DFT results

r²SCAN+rVV10 gives ZnP₂S₃ in P3 a volume of the unit cell of 549.4 Å³ and a number of atoms in the cell of 24. PBE+D3(BJ) gives Hf₂ZrS₂Se₄ in Cm a volume of the unit cell of 421.6 Å³, a number of atoms in the cell of 18 and a volume per atom of 23.42 Å³. r²SCAN predicts that BeTe in F-43m has a volume of the unit cell of 181.3 Å³ and a number of formula units Z of 4. r²SCAN+U gives lithium iron titanium oxide (LiFeTiO₄) in P2₁2₁2₁ a volume of the unit cell (56 atoms) of 581.8 Å³. r²SCAN predicts that Rb4Cd4O2SeS3 in P1 has a volume of the unit cell (Z = 1) of 362.9 Å³. PBEsol predicts that Mg3CdO4 in P-43m has a volume of the unit cell of 103.2 Å³ and a number of formula units Z of 1. r²SCAN gives barium molybdenum sulfide (BaMoS₄) in I4₁/a a volume of the unit cell of 686.8 Å³ and a number of atoms in the cell of 24. PBE predicts that GaIn₂N₂As in P3m1 has a volume of the unit cell (Z = 1) of 111.6 Å³ and a volume per atom of 18.59 Å³. r²SCAN predicts that In2BiAs in P-4m2 has a volume of the unit cell (4 atoms) of 133.2 Å³. PET-MAD-S 1.6 (machine-learned potential) predicts that magnesium lead zinc telluride (Mg₂PbZn₃Te₆) in P3m1 has a volume of the unit cell of 393.1 Å³, a number of atoms in the cell of 12 and a volume per atom of 32.75 Å³. PBEsol predicts that intermetallic TiZn₂Ga in P4/mmm has a volume of the unit cell (Z = 1) of 57.56 Å³. PBEsol gives intermetallic RuMg in P6̄m2 a volume of the unit cell of 29.91 Å³, a number of formula units Z of 1 and a volume per atom of 14.96 Å³.